{"formula": "Nb5V2Mo5", "sg": "C2/m", "xc": "DFT (r2SCAN)", "calculated band gap [eV]": 0.00}
{"formula": "Cd2BeZnS3Se", "sg": "Pm", "xc": "hybrid DFT (HSE06)", "calculated band gap [eV]": 2.35}
{"formula": "Bi4NbO8Br", "sg": "Pbcn", "xc": "DFT (r2SCAN)", "calculated band gap [eV]": 2.22}
{"formula": "Rb2Se (rubidium selenide)", "sg": "Fdd2", "case": "in the Cs2Se lattice", "xc": "RS-DDH", "calculated band gap [eV]": 3.24}
{"formula": "Ba6AgTe2I3", "sg": "C2/m", "xc": "hybrid DFT (HSE06)", "calculated band gap [eV]": 0.00}
{"formula": "NaPdF3", "sg": "P-1", "xc": "hybrid DFT (HSE06)", "calculated band gap [eV]": 2.62}
{"formula": "PbBi6PtI12", "sg": "R-3", "xc": "hybrid DFT (HSE06)", "calculated band gap [eV]": 1.71}
{"formula": "Li4MnSi2O7", "sg": "Cc", "xc": "hybrid DFT (HSE06)", "calculated band gap [eV]": 5.06}